According to DFT (r2SCAN), ordered Ba0.25Ca0.75F2 (space group Pm-3m) has an electron Fröhlich coupling constant of 4.09, a polaron binding energy for electrons of 228 meV, an electron polaron mass of 1.6 m_0, a Fröhlich polaron coupling constant for holes of 8.41 and an average ħω_LO of 53 meV.
According to DFT (r2SCAN), Ca2YBiO6 (space group R3) has an electron Fröhlich coupling constant of 2.06, a polaron binding energy for electrons of 140 meV, an electron polaron mass of 1.1 m_0, a Fröhlich polaron coupling constant for holes of 6.27 and an average ħω_LO of 66 meV.
According to DFT (r2SCAN), ordered Sn0.5Ge0.5O2 (space group Cmmm) has an electron Fröhlich coupling constant of 1.04, a polaron binding energy for electrons of 81 meV, an electron polaron mass of 0.27 m_0, a Fröhlich polaron coupling constant for holes of 2.62, a binding energy E_pol of a hole polaron of 210 meV and a m* (hole polaron) of 2.5 m_0.
At the DFT (r2SCAN) level, La2YInO6 (space group P21/c) shows an electron Fröhlich coupling constant of 2.36, a polaron binding energy for electrons of 144 meV, an electron polaron mass of 0.96 m_0, a Fröhlich polaron coupling constant for holes of 3.52, a binding energy E_pol of a hole polaron of 218 meV and a m* (hole polaron) of 2.9 m_0.
According to r2SCAN+rVV10 and r2SCAN, AgCuCdSiTe4 (space group I-4) has an electron Fröhlich coupling constant of 0.138, a polaron binding energy for electrons of 2.7 meV, an electron polaron mass of 0.091 m_0, a Fröhlich polaron coupling constant for holes of 0.288, a binding energy E_pol of a hole polaron of 5.6 meV and a m* (hole polaron) of 0.42 m_0.
According to DFT (r2SCAN), tetragonal cesium azide has an electron Fröhlich coupling constant of 6.70 and an average ħω_LO of 23 meV.
At the r2SCAN+rVV10 and r2SCAN level, cubic Na3SbSe4 (space group I-43m) shows an electron Fröhlich coupling constant of 2.16, a polaron binding energy for electrons of 42 meV, an electron polaron mass of 0.82 m_0, a Fröhlich polaron coupling constant for holes of 2.88, a binding energy E_pol of a hole polaron of 56 meV and a m* (hole polaron) of 2.2 m_0.
According to DFT (r2SCAN), RbBS3 (space group P21/c) has an electron Fröhlich coupling constant of 5.27, a polaron binding energy for electrons of 87 meV, an electron polaron mass of 8.0 m_0, a Fröhlich polaron coupling constant for holes of 5.18, a binding energy E_pol of a hole polaron of 86 meV and a m* (hole polaron) of 7.3 m_0.
At the DFT (r2SCAN) level, SnGe2O4 (space group P42/mbc) shows an electron Fröhlich coupling constant of 1.40, a polaron binding energy for electrons of 89 meV, an electron polaron mass of 0.55 m_0, a Fröhlich polaron coupling constant for holes of 2.62, a binding energy E_pol of a hole polaron of 169 meV and an average ħω_LO of 62 meV.
According to DFT (r2SCAN), Ba3B2N4 (space group P212121) has an electron Fröhlich coupling constant of 4.09, a polaron binding energy for electrons of 168 meV, a Fröhlich polaron coupling constant for holes of 10.4 and an average ħω_LO of 38 meV.